Calculated properties

## RbCuO [I4/mmm]
the study of doping limits (r²SCAN+rVV10, against HSE06's band edges) results
p-type doping limit relative to the valence band maximum: -0.69 eV
n-type doping limit below the CBM: -0.14 eV

## Hf₂TiPd₄As₄ (hafnium titanium palladium arsenide) [#6]
HSE06 + spin-orbit coupling results
thermopower S at 300 K (undoped, direction of third-highest electrical conductivity): -15 μV K⁻¹
thermopower S at 600 K (undoped, direction of third-highest electrical conductivity): -12 μV K⁻¹
thermopower S at 900 K (undoped, direction of third-highest electrical conductivity): -11 μV K⁻¹

## intermetallic Sr₂MnRh₃Sn₄ [#115]
r²SCAN results
magnetic moment per atom: 0.0 μB/atom

## Ag2SnBi [Pbcm], 119Sn Mössbauer spectrum
r²SCAN+rVV10 results
Sn isomer shift relative to CaSnO₃ or SnO₂: 2.40 mm/s
tin quadrupole splitting Δ: -0.48 mm/s
zz component of the Sn electric-field-gradient tensor in its principal axis system: 5.66 ×10²¹ V/m²
asymmetry parameter of the electric field gradient at Sn: 0.38

## Mg₂BrCl₃ [#166], Vac_Br, in the growth that favours it most
r²SCAN+rVV10 with HSE06 band edges results
remark: further charges may be stable
formation energy at the VBM for charge state +1: -2.76 eV
formation energy at the VBM for charge state 0: 1.61 eV
formation energy at the VBM for charge state -1: 6.62 eV

## Sr2YAgS4 [P2/m]
r²SCAN results
mean Ag Bader volume: 20.3 Å³
mean Sr Bader volume: 18.4 Å³
mean Y Bader volume: 14.8 Å³
mean S Bader volume: 30.8 Å³

## EuMgPb2 [P4/mmm]
r²SCAN results
Eu-5d N(E_F) per eV per Eu atom: 0.49
Eu-4f N(E_F) per eV per Eu atom: 0.43
Pb-6s N(E_F) per eV per Pb atom: 0.048
Pb-6p N(E_F) per eV per Pb atom: 0.37

## intermetallic YNiCu [#51], Vac_Y (q = 0), 24-atom cell, from the pure elements
LDA results
remark: doubtful: it includes the strain energy of another functional's geometry
formation enthalpy: 4.5 eV